DFT results

When orthorhombic MnMo5V6 in Immm, #71 is calculated with r2SCAN, the volume of the unit cell (24 atoms) is 338.4 Å³.
We ran r2SCAN on monoclinic Rb2HOCl in P2_1/m, #11 and found that its unit-cell volume (10 atoms) is 241.4 Å³.
We ran r2SCAN on NdCrOS2 in C2/m and found that its volume of the conventional unit cell (Z = 4) is 337.2 Å³.
When FeB-type titanium monosilicide is calculated with PBE, the conventional cell volume is 119.3 Å³ and the number of atoms in the cell is 8.
When Bi2Te3-type In2Te3 in R-3m is calculated with PBE+D3(BJ), the unit-cell volume (hexagonal axes) is 445.1 Å³ and the number of formula units Z is 3.
We ran PET-OMat-S (machine-learned potential) on CdO in Pm-3m and found that its unit cell volume (Z = 1) is 25.44 Å³.
When monoclinic VNbAg6O8 in C2, #5 is calculated with PW91, the cell volume V (32 atoms) is 498.3 Å³.
We ran r2SCAN+rVV10 on cubic PtBiSe in P2_13, #198 and found that its unit cell volume (Z = 4) is 271.2 Å³.